DFT results

hybrid DFT (HSE06) gives Cd1 Mg2 Sb2 in P3m1 an atomic volume of 26.4 Å³/atom.
PET-OMAD-S (machine-learned potential) predicts that B6 Nb2 Zr1 in R-3m has a polycrystalline shear modulus in the Voigt-Reuss-Hill approximation of 195.4 GPa, an E<sub>Hill</sub> of 465.9 GPa, a maximum zone-centre phonon frequency ω<sub>max</sub> of the modelled cell of 787.4 cm^-1, a ΔH<sub>mix</sub> relative to ZrB<sub>2</sub> (P6/mmm) and NbB<sub>2</sub> (P6/mmm) of -10.63 meV atom⁻¹, a ν (Hill average) of 0.192 and a longitudinal sound velocity v<sub>l</sub> (polycrystalline) of 8.736 km/s.
DFT (PBE) gives Be1 S2 Zn1 in P-4m2 a heat of formation of -0.91 eV per atom.
DFT (r2SCAN) predicts that Mn3 Na1 O6 in P1 has an atomic volume of 11.0 Å³/atom.
DFT (r2SCAN) gives B1 Gd3 Hg1 in Pm-3m an atomic volume of 26.0 Å³/atom.
DFT (r2SCAN) gives Rh1 Sn2 in I4/mcm a calculated density of 9.56 g/cm^3, an E<sub>hull</sub> (compound itself excluded from the hull) of 51 meV atom⁻¹, a cohesive energy (E<sub>coh</sub>) of 4.34 eV per atom and a DOS at E<sub>F</sub> of 0.39 per eV per atom. As measured, Rh1 Sn2 (CoGe2 type) has a density of 9.39 g/cm³ (low-temperature form).
DFT (PBEsol) gives Na2 Nb1 O6 V1 in R3 a calculated density of 3.94 g/cm^3.
r2SCAN+U predicts that NiTeO<sub>3</sub>·H<sub>2</sub>O in Cmc2<sub>1</sub> has a heat of formation of -1.15 eV per atom.
DFT (r2SCAN) gives Lu1 Pt2 Th1 in P-1 an atomic volume of 22.7 Å³/atom.
DFT (LDA) predicts that P1 Pb1 in P-3m1 has a calculated density of 7.25 g/cm^3 and a DOS at E<sub>F</sub> of 0.06 per eV per atom.
DFT (PBEsol) gives Al1 Cu1 Ru2 in Pmm2 a lowest ω<sub>opt</sub>(Γ) (< 0 if imaginary) of 98.38 cm^-1, an EPC constant λ of 0.507 and an electron mean free path (EMFP) at 300 K of 3.620 nm.
hybrid DFT (HSE06) gives PdSiBr7 in P-1 a calculated direct gap E<sub>g</sub>^dir of 1.52 eV.
r2SCAN+rVV10 gives As1 Ge1 H3 O6 in P6<sub>3</sub> a heat of formation of -1.34 eV per atom.
PET-OMAD-S (machine-learned potential) gives diamond-cubic germanium in Fd-3m (P = 3 GPa) a bulk elastic modulus of 77 GPa. In experiments on Ge (Fd-3m) at ambient pressure, the bulk modulus is 77 GPa (experimental reference value).
PET-MAD-S 1.6 (machine-learned potential) predicts that blue gold (AuIn<sub>2</sub>) ((111) biaxial strain, ε = +1%) has a ΔE vs. the undeformed cell of 1.028 meV atom⁻¹ and an average in-plane stress (tensile positive) of 0.731 GPa.
r2SCAN+rVV10 predicts that C6 Na1(0001) surface in R-3m has a surface energy of 0.26 J m-2.